Computed values

When orthorhombic Cd₂Cl₃Br [Pmm2, No. 25] is calculated with HSE06+D3(BJ), the lowest q = 0 optical phonon frequency ν_opt (minus sign if imaginary) is 39.49 cm-1.
When amorphous Si61Mg23B16 oxynitride with 47% N is calculated with r2SCAN+rVV10 (remark: a learned potential made the glass), the optical dielectric constant is 3.11 and the total static dielectric constant is 7.64.